{"formula": "Sr2U(SeH)Se4", "sg": "Cmc21", "xc": "r2SCAN+rVV10", "closest H–Se contact distance [Å]": 1.48, "closest U–Se contact distance [Å]": 2.58, "closest Sr–Se contact distance [Å]": 3.09}